Formula & Symmetry & Case & Method & Result \\
\hline
VCr6Mn2 & #12 & - & r²SCAN & ρλ along the worst axis 41.2 ×10⁻¹⁶ Ω m² \\
Hg2SnSiP4 & #82 & valence-band holes & HSE06 + spin-orbit coupling & Seebeck coefficient at room temperature and a carrier concentration of 1e+18 cm⁻³ 511 uV/K; Seebeck coefficient at room temperature and a carrier concentration of 1e+19 cm⁻³ 322 uV/K; Seebeck coefficient at room temperature and a carrier concentration of 1e+20 cm⁻³ 162 uV/K; Seebeck coefficient at room temperature and a carrier concentration of 1e+21 cm⁻³ 55 uV/K \\
Y7Ta3O18 & #2 & - & r²SCAN & E_above_hull 30 meV/atom; atomization energy per atom 7.36 eV per atom; D_calc 6.76 g cm⁻³; formation energy per atom including spin-orbit coupling -3.651 eV per atom \\
W4NiGaS8 & #216 & - & MACE-MPA-0 (machine-learned potential) & frequency of the lowest Γ-point optical mode (negative values denote imaginary frequencies) 94.83 cm-1 \\
CuGaO2 & #122 & - & r²SCAN & E_f -1.33 eV per atom \\
BaSrCa2Pd & P4/mmm & - & r²SCAN & zz component of the Ca electric-field-gradient tensor in its principal axis system -3.91 ×10²¹ V/m²; Ca NQCC (absolute value) 3.85 MHz; Ca NQR frequency ν_NQR (highest line) 0.826 MHz \\
double perovskite Sr2InOsO6 & - & evaluated at temperature T = 300 K & r²SCAN & phononic part of the thermal conductivity 4.1 W/(m K); lattice thermal conductivity κ_pure of isotopically pure material 4.1 W/(m K); lattice thermal conductivity at a crystallite size of 100 nm 3.0 W/(m K); phononic thermal diffusivity 1.6 mm²/s; isochoric heat capacity per unit volume 2.57 MJ/(m³ K); heat-capacity-weighted anharmonic phonon linewidth as a percentage of frequency 2.8 \\
TiIr4Zn3 & #139 & - & r²SCAN & Im ε_inter at ħω = 0.5 eV 29; Im ε_inter at ħω = 0.75 eV 13; Im ε_inter at ħω = 1 eV 11; Im ε_inter at ħω = 1.25 eV 16; Im ε_inter at ħω = 1.5 eV 20; Im ε_inter at ħω = 2 eV 22 \\
Sr3MoO6 & R-3 & Na on Sr's site & the study of a defect (r2SCAN, against HSE06's band edges, with one trapped carrier's self-interaction removed) & E_form (mid-gap Fermi level, growth conditions favoring the defect) 0.75 eV \\
HgCd4SSe4 & #160 & same cell size and shape as HgZn4SSe4 & PET-OMAD-S (machine-learned potential) & frequency of the lowest Γ-point optical mode (negative values denote imaginary frequencies) -34.12 cm-1 \\
BeGeBr4 & #63 & - & r2SCAN+rVV10 shifted to the HSE06 gap & refractive index at 589 nm for light polarized along a 2.32; index of refraction along b at a wavelength of 589 nm 2.09; refractive index along the c axis at 589 nm 2.08 \\
NaCeIn2I6 & #146 & - & r2SCAN+U & calculated bandgap 1.84 eV \\